DFT results

Within r2SCAN meta-GGA, LiCuAl4 [I4/mmm] is found to have a density of 3.28 g/cm^3, an E$_{hull}$ (compound itself excluded from the hull) of 52 meV per atom, a cohesive energy of 3.43 eV/atom and a Fermi-level density of states of 0.31 per eV per atom.
Zr6CoZn [I4/mmm] was studied in r2SCAN meta-GGA, where its imaginary dielectric function ε$_2$ (interband only) at 3 eV equals 16 and its imaginary dielectric function ε$_2$ (interband only) at 5 eV equals 9.0.
Within DFT (PBEsol), SrMg$_3$SnN$_4$ [Cm] is found to have a B$_0$ of 102 GPa.
Within SCAN, VMnFe$_4$ [F-43m] (cell parameters taken from VMoFe$_4$) (remark: doubtful) is found to have a DOS near E$_F$ (about ±0.2 eV) of 0.505 states/eV per atom, a near-E$_F$ spin polarization of -47.06 % and a max. atomic spin moment m$_s$ of 3.756 Bohr magnetons.
TaPdPt$_6$ [P4/mmm] was studied in r2SCAN meta-GGA, where its imaginary dielectric function ε$_2$ (interband only) at 3 eV equals 19 and its imaginary dielectric function ε$_2$ (interband only) at 5 eV equals 7.4.
Zn2Hg2S3Te [Pmmm] was studied in DFT (PBEsol), where its DOS near E$_F$ (about ±0.2 eV) equals 0.296 states/eV per atom.
Within r2SCAN meta-GGA, Ti$_4$SnC$_2$Sb [P-6m2] is found to have a resistivity × MFP, worst axis of 34.3 ×10⁻¹⁶ Ω m².
Within r2SCAN with HSE06 band edges, Li on Sr's site in Sr3O(CO4) [I4/mcm] (site 8h at 0.18 0.68 0, in the growth that favours it most) is found to have a defect formation energy E^f for a mid-gap Fermi level of -0.71 eV.
Within a calculation of effective masses (r2SCAN on HSE06's structure, without spin-orbit coupling), wurtzite LiBr [P63mc] is found to have an electron effective mass for density of states calculations of 0.42 m₀, a hole DOS mass of 2.52 m₀, a direction-averaged hole mass of 2.01 m₀, a smallest vertical gap to the next band up among states near the conduction band edge of 1.90 eV, a minimum directional electron effective mass of 0.42 m₀ and an effective electron mass m$_n$* in the direction of largest mass of 0.42 m₀.
La$_2$Bi$_2$O$_7$ [P2$_1$] was studied in r2SCAN meta-GGA, where its d$_{NN}$(Bi–O) equals 2.05 Å and its d$_{NN}$(La–O) equals 2.36 Å.
V8W [I4/mmm] was studied in r2SCAN meta-GGA, where its V 3d contribution to N(E$_F$) in states per eV per V atom equals 1.21 and its W 5d contribution to N(E$_F$) in states per eV per W atom equals 0.55.
Bi$_6$TaO$_{12}$ [R-3] was studied in r2SCAN meta-GGA, where its average volume per atom equals 15.3 A^3/atom.
Bi$_3$O$_2$(AsO$_4$)$_2$ [P-1] was studied in r2SCAN meta-GGA, where its magnetization M equals 0.00 μB per atom.
ZrPtSi [Pnma] was studied in HSE06+SOC, where its intrinsic σ/τ at 300 K equals 20 ×10¹⁸ per Ω m s, its intrinsic σ/τ at 600 K equals 25 ×10¹⁸ per Ω m s and its intrinsic σ/τ at 900 K equals 31 ×10¹⁸ per Ω m s.
Within r2SCAN meta-GGA, NiPd$_5$ (103) [P4/mmm] (outermost layer NiPd$_5$, subsurface NiPd$_5$) is found to have a mean tensile surface stress (τ$_{11}$ + τ$_{22}$)/2 of 2.1 N/m.
Within PBEsol+DMFT, TaNiCoCu$_3$ [R3m] is found to have a maximum dynamically screened moment of a d shell in the paramagnetic state of 0.278 Bohr magnetons, a highest instantaneous on-site magnetic moment of the d electrons of 1.442 Bohr magnetons and a mass enhancement m*/m of 1.291.
Within r2SCAN meta-GGA, Ca2Ag [P-62m] is found to have a Re(ε) at 633 nm of -12 and an imaginary part of the relative permittivity at 633 nm of 7.6.
Nb$_5$RuGe$_2$ [P-4m2] was studied in DFT (PBEsol), where its formation energy from the elements equals -0.42 eV/atom.
BeHg$_3$TeSe$_3$ [Cm] was studied in PET-OMat-S+D3(BJ) (machine-learned potential), where its formation energy from the elements equals -0.19 eV/atom.
Within B3LYP, P2O5 [C2] is found to have a theoretical smallest direct gap of 7.47 eV, a density of 2.36 g/cm^3 and an E$_{hull}$ (compound itself excluded from the hull) of 29 meV per atom. Experimentally, P2O5 (hexagonal, R3c) has a density of 2.28 g/cm³.
C8H22I4N2Pb [P21/c] was studied in r2SCAN+rVV10, where its B$_0$ equals 12 GPa.
Within MACE-MPA-0 (machine-learned potential), Zn$_3$InAlSe$_6$ [R3] (+3% biaxial strain parallel to (0001), zero out-of-plane strain) is found to have an E$_{strained}$ − E$_{unstrained}$ of 13.57 meV per atom and an average in-plane normal stress (+ tensile, − compressive) of 2.590 GPa.
BeCd$_6$Te$_7$ [R3] was studied in r2SCAN meta-GGA, where its elastic modulus C$_{13}$ equals 27.68 GPa, its elastic modulus C$_{33}$ equals 73.77 GPa, its elastic modulus C$_{44}$ equals 14.38 GPa, its Poisson's ratio (Hill) equals 0.329, its polycrystalline longitudinal sound velocity equals 3.383 km/s and its polycrystalline shear wave velocity equals 1.710 km/s.
BeAlSiO4(OH) [P21/c] was studied in r2SCAN meta-GGA, where its electron effective mass along an axis tilted 5 degrees from [101] equals 0.46 m₀, its electron effective mass along [010] equals 0.49 m₀ and its electron effective mass along an axis tilted 3 degrees from [10−1] equals 0.50 m₀.
Ta$_2$NbAu$_2$ [I4/mmm] was studied in r2SCAN meta-GGA, where its lightness (L*) equals 77, its a* value equals 0.00, its colour coordinate b* equals -3 and its colour coordinate C* (CIELAB) equals 3.
Within r2SCAN meta-GGA, La$_2$MnIr$_3$Ge$_4$ [P-4m2] is found to have a La 5d contribution to N(E$_F$) in states per eV per La atom of 0.64, a La 4f contribution to N(E$_F$) in states per eV per La atom of 0.091, a Mn 3d contribution to N(E$_F$) in states per eV per Mn atom of 0.54, an Ir 5d contribution to N(E$_F$) in states per eV per Ir atom of 0.54, a Ge 4s contribution to N(E$_F$) in states per eV per Ge atom of 0.028 and a Ge 4p contribution to N(E$_F$) in states per eV per Ge atom of 0.37.
MgZrN$_2$ [R-3m] was studied in r2SCAN meta-GGA, where its in-plane (ab) hole effective mass equals 1.1 m₀ and its hole eff. mass (c direction) equals 0.74 m₀.
La$_2$Pd$_3$Si [Pmm2] was studied in r2SCAN meta-GGA, where its 5d-projected electron count per La site in the occupied bands equals 2.0, its barycentre of the filled part of the La 5d band referenced to the Fermi energy equals -2.51 eV, its 4f-projected electron count per La site in the occupied bands equals 0.2, its barycentre of the filled part of the La 4f band referenced to the Fermi energy equals -2.07 eV, its 4d-projected electron count per Pd site in the occupied bands equals 9.3 and its barycentre of the filled part of the Pd 4d band referenced to the Fermi energy equals -3.25 eV.
Pd$_{12}$P$_5$ [I4/m] was studied in r2SCAN meta-GGA, where its resistivity × MFP, worst axis equals 20.5 ×10⁻¹⁶ Ω m².
Within HSE06 hybrid DFT, MgZn$_5$S$_5$Se [Pm] is found to have a theoretical largest eigenvalue gap in the neighborhood of the Fermi level of 3.088 eV and a theoretical occupied-unoccupied gap of 3.088 eV.
Within r2SCAN+U, YCr$_2$O$_6$ [P-31m] is found to have a magnetisation μ$_{0M}$ of 0.34 T and a spin polarization at the Fermi level of 100 %.
AlGeSe [R-3m] was studied in HSE06+SOC, where its Seebeck coefficient along a at zero doping and T = 600 K equals 335 μV K⁻¹, its Seebeck coefficient along a at zero doping and T = 900 K equals 152 μV K⁻¹, its intrinsic Seebeck coefficient along the c axis at 600 K equals -1303 μV K⁻¹ and its intrinsic Seebeck coefficient along the c axis at 900 K equals -944 μV K⁻¹.